{"formula": "elpasolite-type K2LiFeF6", "xc": "HSE06", "largest magnitude of the magnetisation integrated over one Fe-centred atomic sphere [μ_B]": 4.12}
{"formula": "PtGaSn", "sg": "F-43m", "xc": "r2SCAN", "ω_p [eV]": 7.17, "Fermi-surface rms average of v_F [×10⁵ m/s]": 11.5, "ρ_0λ product [×10⁻¹⁶ Ω m²]": 11.5}
{"formula": "Hg2BeSSe2", "sg": "P3m1", "xc": "r2SCAN", "remark": "without LO-TO splitting", "highest phonon wavenumber at q = 0 (without LO–TO splitting) [cm⁻¹]": 603}
{"formula": "FeNi5", "sg": "Amm2", "xc": "r2SCAN", "m(Fe) [μ_B]": 3.04}
{"formula": "Cd3BeTe4", "sg": "P-43m", "xc": "r2SCAN+rVV10", "maximum acousto-optical figure of merit n⁶p²/(ρv³) for longitudinal sound waves [10⁻¹⁵ s³/kg]": 16.92, "largest Brillouin scattering figure of merit n⁷p²/ρv [10⁻⁹ m² s/kg]": 140.8, "pressure derivative of the average refractive index (dn/dP) [10⁻³ per GPa]": -1.86, "maximum stress-optic coefficient [per TPa]": 42.8}
{"formula": "Sc3Zr3IrTe2", "sg": "P-62m", "xc": "r2SCAN", "hyperbolic bandwidth [eV]": 0.00, "absorptive part ε_2 of the interband dielectric function averaged from 800 to 2500 nm": 37}
{"formula": "a-Hf33.33O66.67", "case": "substitutional S impurity at the O site (S_O), average over sites, Fermi level at the valence band maximum, referenced to orthorhombic S8 and the O2 molecule", "xc": "r2SCAN", "remark": "the same calculation in HSE06 failed its lab check; a learned potential made the glass", "ΔH_f of the defect, charge state +1 [eV]": 3.28, "ΔH_f of the defect, charge state 0 [eV]": 4.14, "ΔH_f of the defect, charge state -1 [eV]": 8.16}
{"formula": "Ca2Mn2Ni15", "sg": "R-3m", "xc": "r2SCAN", "m(Ca) [μ_B]": -0.05, "m(Mn) [μ_B]": 3.73}
{"formula": "orthorhombic Ba2PdF6 (111) on top of tetragonal La2Pd2O5 (100)", "xc": "r2SCAN+rVV10 with HSE06 band edges", "valence band offset ΔE_v (positive if lower in La2Pd2O5) [eV]": -1.23, "conduction band offset ΔE_c (positive if lower in La2Pd2O5) [eV]": -0.0689}
{"formula": "Tl2RhNp3O12", "sg": "P1", "xc": "r2SCAN+U", "computed bandgap energy [eV]": 0.23}
{"formula": "Ag2HgSiS4", "sg": "Pmn2_1", "case": "holes", "xc": "HSE06+SOC", "thermoelectric power (TEP) at 300 K with doping of 1e+18 per cubic centimetre [μV/K]": 500, "thermoelectric power (TEP) at 300 K with doping of 1e+19 per cubic centimetre [μV/K]": 305, "thermoelectric power (TEP) at 300 K with doping of 1e+20 per cubic centimetre [μV/K]": 132, "thermoelectric power (TEP) at 300 K with doping of 1e+21 per cubic centimetre [μV/K]": 54}
{"formula": "RbBa4(AsO4)3", "sg": "P6_3", "xc": "r2SCAN0", "volume per atom [Å3/atom]": 19.0}
{"formula": "ZrTi2O6", "sg": "Cm", "xc": "r2SCAN", "refractive index n for polarisation along θ = 26° from z, φ = 180° from x": 2.248, "refractive index n for polarisation along θ = 64° from z, φ = 0° from x": 2.355, "refractive index for light polarized along the b axis": 2.362}
{"formula": "K2Be2O3", "sg": "P2_1/c", "xc": "r2SCAN shifted to the HSE06 gap", "long-wavelength refractive index": 1.61, "high-frequency dielectric constant ε_∞": 2.60, "589 nm refractive index": 1.63, "long-wavelength refractive-index anisotropy": 0.020, "birefringence at a wavelength of 589 nm": 0.021, "V-number": 55}
{"formula": "TiOCl", "sg": "Pmmn", "xc": "r2SCAN+U+rVV10", "square root of the a-axis mean-square displacement of Ti at 298 K [Å]": 0.081, "root mean square displacement (RMSD) of Ti along the crystallographic b axis at 298 K [Å]": 0.066, "rms vibrational amplitude of titanium in the c direction at 298 K [Å]": 0.097, "square root of the a-axis mean-square displacement of O at 298 K [Å]": 0.088, "root mean square displacement (RMSD) of O along the crystallographic b axis at 298 K [Å]": 0.064, "rms vibrational amplitude of oxygen in the c direction at 298 K [Å]": 0.109}
{"formula": "Heusler VCo2Ga", "xc": "PBEsol", "magnetic moment per atom [μ_B/atom]": 0.50, "expt.": "saturation moment per atom 0.48 μB (L2_1 Heusler)"}
{"formula": "MoSi2 contact to AlGaAs2 (001)", "xc": "r2SCAN with HSE06 band edges", "remark": "this method failed a lab check: a barrier's change between two contacts on one III–V crystal; this method failed a lab check: a barrier's change between two nitrides or other such compounds on Si or Ge", "barrier height Φ_Bn [eV]": 0.98, "barrier height Φ_Bp [eV]": 0.75}
{"formula": "EuRh2", "sg": "Fd-3m", "case": "(311) surface, ending in Eu over 3 Rh", "xc": "r2SCAN", "electron work function [eV]": 3.19}
{"formula": "ordered Al2S0.5Se2.5", "sg": "C2/m", "xc": "HSE06", "computed direct gap E_g,dir [eV]": 1.420}
{"formula": "ZrHTeCl", "sg": "R3m", "xc": "r2SCAN+rVV10", "exfoliation energy [meV/Å²]": 16.7, "layer exfoliation energy (ΔE_exf) [meV per atom]": 48, "exfoliation energy from a more stable stacking [meV/Å²]": 17.1, "vacuum level difference between the two sides of the monolayer [eV]": 0.61}
{"formula": "Ca3GeN3", "sg": "R-3", "xc": "r2SCAN", "hull distance [meV per atom]": 0.0, "atomization energy per atom [eV/atom]": 4.49, "calculated density [g/cm3]": 3.45}
{"formula": "Rb2HgPdF6", "sg": "Fm-3m", "xc": "r2SCAN shifted to the HSE06 gap", "α_dir(589 nm) [per μm]": 0.00, "ideal solar cell efficiency for a 0.5 μm thick absorber with direct absorption only [%]": 4.6}
{"formula": "BaAg2GeF8", "sg": "P2/m", "xc": "r2SCAN", "K/μ": 3.53, "longitudinal sound velocity [km/s]": 3.30, "shear-wave speed c_s [km/s]": 1.50, "mean acoustic wave velocity [km/s]": 1.69, "Debye temperature θ_D [K]": 202, "lower limit of lattice thermal conductivity [W/(m·K)]": 0.57}
{"formula": "perovskite MnVO3", "xc": "r2SCAN", "remark": "the magnetic order is undecided", "maximum on-site magnetic moment [μ_B]": 4.01, "saturation magnetisation μ_0M_s [T]": 1.43, "spin polarization ratio at the Fermi energy (absolute value) [%]": 100, "energy change from FM to the most stable non-FM ordering [meV per magnetic atom]": 1.1}
{"formula": "Ti2Ir9Zn", "sg": "P4/mmm", "xc": "r2SCAN", "volume-specific absorption cross-section σ_abs/V of a small sphere in H₂O (400–700 nm) [μm²/μm³]": 7.5, "volume-specific absorption cross-section σ_abs/V of a small sphere in H₂O (700–1350 nm) [μm²/μm³]": 3.6}
{"formula": "Fe2Ir4Pt3", "sg": "C2/m", "xc": "PBEsol", "remark": "not the ground state", "volume per atom [Å3/atom]": 13.8}
{"formula": "BaZnV2O7", "sg": "P21/c", "xc": "r2SCAN", "average on-site harmonic force constant for barium [N/m]": 80, "average on-site harmonic force constant for zinc [N/m]": 146, "average on-site harmonic force constant for vanadium [N/m]": 796, "average on-site harmonic force constant for oxygen [N/m]": 245}
{"formula": "Zn3BeTe4", "sg": "P-43m", "xc": "HSE06", "computed direct gap E_g^dir [eV]": 2.68, "calculated density [g/cm3]": 5.46, "energy above the convex hull of competing phases [meV per atom]": 16}
{"formula": "YInO3", "sg": "P6_3cm", "xc": "an independent-particle absorption spectrum (r2SCAN+rVV10, shifted to HSE06's gap)", "computed absorption onset relative to the band gap [eV]": 0.35, "birefringence at a wavelength of 589 nm": 0.016, "589 nm refractive index": 1.99}
{"formula": "MnTi2Te4", "sg": "C2/m", "xc": "r2SCAN", "computed bandgap energy [eV]": 0.00}
{"formula": "Y12Co6Al", "sg": "Im-3", "xc": "r2SCAN", "ω_p [eV]": 1.29, "Fermi-surface rms average of v_F [×10⁵ m/s]": 1.47, "ρ_0λ product [×10⁻¹⁶ Ω m²]": 47.7, "transport spin polarisation [%]": -24}
{"formula": "ordered Ge0.5Si0.5", "sg": "R-3m", "xc": "the study of doping limits (r2SCAN, against HSE06's band edges)", "n-type doping limit below the conduction band minimum [eV]": -0.67, "lowest Fermi level attainable by p-type doping, referenced to the VBM [eV]": -1.68}